First-principles data

formula	space group	theory	remark	conventional cell volume (Z = 2) [Å³]
Cs3SbO4	Imm2	DFT-PBEsol	doubtful: two programs disagree under PBEsol	415.1